Simulation summary

When BaO2 (Pnma) is calculated with r2SCAN, the total magnetic moment per atom is 0.00 μB per atom.

We ran HSE06 on Ag3BS3 (#15) and found that its calculated minimum vertical gap between the valence and conduction bands is 2.35 eV and its calculated band gap including spin-orbit coupling is 2.10 eV.